DFT results

SevenNet-l3i5 (machine-learned potential) gives Sc2AgGa2 (P4/mbm) a unit-cell volume of 193.4 Å³ and a number of atoms in the cell of 10. r2SCAN gives Ti5P3 (P63/mcm) a conventional cell volume (Z = 2) of 231.2 Å³ and a volume per atom of 14.45 Å³. r2SCAN predicts that rubidium lutetium gallium chloride (Rb2LuGaCl6) (R-3) has a volume of the unit cell (hexagonal axes, Z = 3) of 939.1 Å³ and a volume per atom of 31.30 Å³. r2SCAN+U gives Li2Co3SbO8 (R-3m) a unit cell volume (hexagonal axes) of 407.8 Å³ and a number of formula units Z of 3. MACE-MPA-0 (machine-learned potential) gives Zn2ScNO2 (Cmc2_1) a unit cell volume of 306.5 Å³ and a number of formula units Z of 4. r2SCAN gives hafnium titanium carbide (HfTiC) (R3m) a conventional cell volume (hexagonal axes, Z = 3) of 132.7 Å³. SevenNet-0 (machine-learned potential) predicts that indium aluminum arsenide (In2Al3As5) (R3m) has a unit cell volume (hexagonal axes) of 775.6 Å³ and a number of formula units Z of 3. rev-vdW-DF2 predicts that Mo5Ge2Si3 (P4/mmm) has a unit cell volume (10 atoms) of 145.3 Å³. SCAN+rVV10 predicts that titanium niobium aluminum carbide (TiNbAlC) (P6_3mc) has a unit cell volume of 112.3 Å³ and a number of atoms in the cell of 8. r2SCAN+D3(BJ) predicts that CdI2-type SiS2 has a conventional cell volume (3 atoms) of 54.14 Å³ and a volume per atom of 18.05 Å³. PET-OMat-S (machine-learned potential) predicts that Zr3IrZnNiAl3 (P-6) (remark: doubtful: it relaxed to a cell whose proportions differ from the given one's by over 8%) has a volume of the unit cell of 153.9 Å³, a number of atoms in the cell of 9 and a volume per atom of 17.11 Å³. r2SCAN predicts that MgHfCoRh (P4mm) has a unit-cell volume of 61.92 Å³ and a number of formula units Z of 1. SOGGA gives Hg4CdSe2Te3 (Imm2) a conventional cell volume (20 atoms) of 634.7 Å³. PBEsol gives Ga4P3As (Cm) a unit cell volume of 331.3 Å³, a number of formula units Z of 2 and a volume per atom of 20.71 Å³. PET-OMAD-S (machine-learned potential) predicts that CsScSSe (R3m) has a volume of the unit cell (hexagonal axes) of 316.6 Å³, a number of atoms in the cell of 12 and a volume per atom of 26.38 Å³. r2SCAN+rVV10 gives Sc4HfAg (P4/mmm) a unit-cell volume (6 atoms) of 136.3 Å³.